DFT results

[r2SCAN+SOC] Hf2FeSi2 (C2/m), neutral He interstitial, 30-atom cell: electronic density of states near the Fermi level (within about 0.4 eV) = 0.488 states/eV per atom
[DFT (r2SCAN)] hexagonal NdPt2B(0001) surface (P6_222, hexagonal), terminated by a half-occupied layer of B over NdPt2: workfunction = 3.84 eV
[DFT (r2SCAN)] pyrite-type CdS2 (Pa-3): electric field gradient (EFG) Vzz at cadmium nuclei = 0.86 ×10²¹ V/m², EFG asymmetry (Cd) = 0.00, electric field gradient (EFG) Vzz at sulfur nuclei = 24.0 ×10²¹ V/m², EFG asymmetry (S) = 0.00, absolute value of eQV_zz/h at the sulfur nucleus = 40.3 MHz, S NQR frequency ν_NQR (highest line) = 20.2 MHz
[r2SCAN+rVV10] monoclinic RbAgHfTe3 (P2_1/m, monoclinic) (remark: without LO-TO splitting): highest optical phonon frequency at Γ = 174 cm⁻¹